{"compound": "RaLi4Sb2", "space_group": "R-3m, #166", "system": "ε_biax = +1% in the (0001) plane, all other strains zero", "method": "PET-MAD-S 1.6 (machine-learned potential)", "strain-induced change in total energy [meV per atom]": 1.151, "mean in-plane stress (negative in compression) [GPa]": 0.696}
{"compound": "Fe2MoV", "space_group": "P4/mmm, #123", "method": "r²SCAN+SOC", "orbital moment per V atom (M ∥ c) [μB]": -0.021, "orbital moment per Fe atom (M ∥ c) [μB]": 0.049, "orbital moment per V atom (M ∥ a) [μB]": -0.027, "orbital moment per Fe atom (M ∥ a) [μB]": 0.049}
{"compound": "RbB3N2H12", "space_group": "P21/c", "method": "r²SCAN", "elastic tensor component C44 [GPa]": 4.8, "elastic tensor component C55 [GPa]": 5.7, "elastic tensor component C66 [GPa]": 8.1, "elastic tensor component C15 [GPa]": 3.8, "elastic tensor component C25 [GPa]": 1.8, "elastic tensor component C35 [GPa]": 0.4}
{"compound": "CrGaAg2O4", "space_group": "P-3m1, #164", "method": "r²SCAN+U", "hull distance [meV per atom]": 0.0, "crystallographic density Dx [g cm⁻³]": 6.96}
{"compound": "largely disordered Ba3Ru/ZrO2, with 7 O/nm² at the interface", "method": "r²SCAN", "remark": "a learned potential made the glass", "vacuum work function of the electrode cleaved from the insulator [eV]": 2.587}
{"compound": "CrMo6W5", "space_group": "Immm, #71", "method": "r²SCAN", "magnetic moment per atom [μB/atom]": 0.0}
{"compound": "WPt2", "space_group": "Immm", "system": "Bi substituting for W, 1 in 9", "method": "r²SCAN+rVV10", "ΔE_sub [eV]": 2.5}
{"compound": "CuCo5Sc2B2", "space_group": "P4/mbm, #127", "method": "r²SCAN", "average net Bader charge per Sc atom [e]": 1.53, "average net Bader charge per Co atom [e]": -0.32, "average net Bader charge per Cu atom [e]": -0.29, "average net Bader charge per B atom [e]": -0.59}